{"compound": "B6P3NSb2", "space_group": "P3m1", "method": "LAK", "cell volume (12 atoms) [Å³]": 158.9}
{"compound": "orthorhombic YVO₃", "space_group": "#62", "method": "r2SCAN+U", "cell volume (20 atoms) [Å³]": 225.8}
{"compound": "orthorhombic TbCu(SO₄)(OH)₃", "space_group": "#62", "method": "r2SCAN+U", "unit-cell volume [Å³]": 550.7, "number of formula units Z": 4, "volume per atom [Å³]": 10.59}
{"compound": "rhombohedral potassium niobate", "method": "DFT (r2SCAN)", "volume of the unit cell (hexagonal axes) [Å³]": 195.2, "number of atoms in the cell": 15}
{"compound": "NiAs-type chromium(II) selenide", "method": "DFT-LDA", "remark": "not the ground state", "unit cell volume [Å³]": 62.05, "number of atoms in the cell": 4}
{"compound": "monoclinic Ti₂Pd₄Zn₃", "space_group": "#12", "method": "DFT (r2SCAN)", "cell volume V [Å³]": 261.4, "number of formula units Z": 2}
{"compound": "crednerite (CuMnO₂)", "method": "revPBE", "unit-cell volume [Å³]": 98.00, "number of atoms in the cell": 8}
{"compound": "monoclinic Sc₃SiTe₂", "space_group": "#12", "method": "r2SCAN+rVV10", "cell volume (Z = 4) [Å³]": 567.6}
{"compound": "rhombohedral LiCo₃Fe₃Si₃Ge", "space_group": "#160", "method": "DFT (PBE)", "unit cell volume (hexagonal axes, 33 atoms) [Å³]": 391.0, "volume per atom [Å³]": 11.85}
{"compound": "FeCoB2", "space_group": "Pmc21", "method": "PET-OMat-S (machine-learned potential)", "volume of the conventional unit cell (Z = 2) [Å³]": 62.73}
{"compound": "monoclinic CaSeF", "space_group": "#12", "method": "hybrid DFT (HSE06)", "unit cell volume [Å³]": 262.4, "number of atoms in the cell": 12, "volume per atom [Å³]": 21.86}
{"compound": "hexagonal TiZr₂", "space_group": "#191", "method": "SevenNet-0 (machine-learned potential)", "unit-cell volume [Å³]": 62.32, "number of formula units Z": 1, "volume per atom [Å³]": 20.77}
{"compound": "InMoN2", "space_group": "R-3m", "method": "SCAN+rVV10", "unit cell volume (hexagonal axes, 12 atoms) [Å³]": 155.9}
{"compound": "AsSeF", "space_group": "P21", "method": "HSE06+D3(BJ)", "unit-cell volume (Z = 2) [Å³]": 120.6, "volume per atom [Å³]": 20.11}
{"compound": "orthorhombic Y₃AsP₂O₁₂", "space_group": "#21", "method": "DFT (r2SCAN)", "volume of the conventional unit cell [Å³]": 763.9, "number of formula units Z": 2, "volume per atom [Å³]": 21.22}
{"compound": "monoclinic GeSe₃", "space_group": "#11", "method": "rev-vdW-DF2", "conventional cell volume [Å³]": 198.1, "number of formula units Z": 2}
{"compound": "tetragonal Ti₂CoAl₈", "space_group": "#123", "method": "MACE-MPA-0 (machine-learned potential)", "unit cell volume [Å³]": 167.8, "number of formula units Z": 1}
{"compound": "Sc3AlN4", "space_group": "Pm-3m", "method": "DFT (PBEsol)", "cell volume [Å³]": 84.53, "number of atoms in the cell": 8, "volume per atom [Å³]": 10.57}
{"compound": "rhombohedral CdAl", "space_group": "#166", "method": "optB88-vdW", "volume of the conventional unit cell (hexagonal axes, 6 atoms) [Å³]": 125.0}
{"compound": "tetragonal Ba₂NbS₄", "space_group": "#139", "method": "DFT (r2SCAN)", "unit cell volume (14 atoms) [Å³]": 368.1}
{"compound": "orthorhombic W₂CoNi", "space_group": "#47", "method": "PET-OMat-S (machine-learned potential)", "cell volume V [Å³]": 53.07, "number of formula units Z": 1}
{"compound": "RbCrP2S7", "space_group": "C2", "method": "DFT (r2SCAN)", "cell volume V [Å³]": 545.8, "number of formula units Z": 2}
{"compound": "monoclinic CdAl₂GeSbAs₃", "space_group": "#8", "method": "DFT (r2SCAN)", "cell volume [Å³]": 407.4, "number of atoms in the cell": 16}
{"compound": "rhombohedral ZnSn₃S₄", "space_group": "#160", "method": "r2SCAN+rVV10", "cell volume (hexagonal axes) [Å³]": 614.9, "number of formula units Z": 3, "volume per atom [Å³]": 25.62}
{"compound": "orthorhombic Ni₅Pt₆Sn", "space_group": "#71", "method": "DFT (r2SCAN)", "cell volume V (Z = 2) [Å³]": 331.7, "volume per atom [Å³]": 13.82}
{"compound": "orthorhombic Ga₃Al₂As₅", "space_group": "#44", "method": "DFT (PBEsol)", "unit cell volume [Å³]": 456.2, "number of atoms in the cell": 20}
{"compound": "cubic SrSb", "space_group": "#225", "method": "DFT-LDA", "cell volume [Å³]": 279.2, "number of atoms in the cell": 8}
{"compound": "monoclinic Sn₁₆ICl₈F₅₅", "space_group": "#6", "method": "r2SCAN+rVV10", "unit-cell volume [Å³]": 1342, "number of atoms in the cell": 80}
{"compound": "tetragonal AlLa₂Y", "space_group": "#119", "method": "mBEEF", "unit cell volume (Z = 2) [Å³]": 234.4}
{"compound": "monoclinic Nb₃VAu₄Al₄", "space_group": "#12", "method": "DFT (r2SCAN)", "cell volume V (Z = 2) [Å³]": 395.9}
{"compound": "orthorhombic NiPtSe₂", "space_group": "#58", "method": "MS-B86bl", "unit cell volume (8 atoms) [Å³]": 136.2}
{"compound": "cubic calcium chloride", "space_group": "#225", "method": "DFT (PBEsol)", "volume of the unit cell [Å³]": 290.7, "number of atoms in the cell": 12, "volume per atom [Å³]": 24.22}